Crystal & Symmetry & Theory & E(⁴T_2) of Cr³⁺ [eV] & Cr³⁺ ⁴T1(F) band energy [eV] \\
\hline
Sc2Mo3O12 & Pbcn & NEVPT2 & 1.90 & 2.90 \\